First-principles data

CeTaSbO [P4/nmm] by PBEsol+SOC -> magnetic moment per atom 0.14 Bohr magnetons per atom
Cmce Ba2PdF6(100) with a Fm-3m MgO(100) overlayer by r²SCAN+rVV10 -> work of separation 0.862 J/m^2, shortest film–substrate distance 1.99 angstrom, interface dipole barrier -0.0699 eV
ThSe2Cl2 [C2/m], -3% biaxial strain in the (001) plane by MACE-MPA-0+D3(BJ) (machine-learned potential) -> energy difference ΔE with respect to the unstrained lattice 12.27 meV atom⁻¹, mean in-plane stress (negative in compression) -2.353 GPa
silver tin selenide Ag2SnSe3 [Imm2] by r²SCAN+rVV10 -> ε_2 at 0.5 eV excluding the intraband (Drude) term 3.7, ε_2 at 0.75 eV excluding the intraband (Drude) term 3.9, ε_2 at 1 eV excluding the intraband (Drude) term 5.2, ε_2 at 1.25 eV excluding the intraband (Drude) term 5.8, ε_2 at 1.5 eV excluding the intraband (Drude) term 4.6, ε_2 at 2 eV excluding the intraband (Drude) term 4.9
Mn3Fe [I4/mmm] by r2SCAN meta-GGA (remark: metallic, and in good metals electrons carry most of the heat) -> bulk-to-shear modulus ratio 1.43, longitudinal acoustic velocity 5.34 km s⁻¹, transverse sound velocity 3.21 km s⁻¹, average speed of sound 3.55 km s⁻¹, θ_D 446 K, theoretical minimum κ_L 1.2 W/m-K
cerium aluminum vanadium sulfide Ce3AlVS7 [P6_3] by r2SCAN meta-GGA -> E_above_hull 0.0 meV atom⁻¹, cohesive energy 5.45 eV/atom, density ρ 4.47 g cm⁻³
NiCu7 intermetallic [Fm-3m] by r2SCAN meta-GGA -> modulus of rigidity 63 GPa, Young's modulus of elasticity 168 GPa
SrPt2GaSn [P21/m], 119Sn Mössbauer spectrum by r2SCAN meta-GGA -> isomer shift (IS) at the Sn site relative to CaSnO3 or SnO2 1.69 mm/s, Sn Mössbauer ΔE_Q -0.35 mm/s, V_zz at the Sn nucleus 4.21 ×10²¹ V/m², quadrupole asymmetry parameter for tin 0.19